1. Ba2BiPbS6 in P4/mmm: r2SCAN cell volume 282.8 Å³, number of formula units Z 1, volume per atom 28.28 Å³
2. BiNbN2Cl2 in Cmmm: RPBE cell volume 236.5 Å³, number of atoms in the cell 12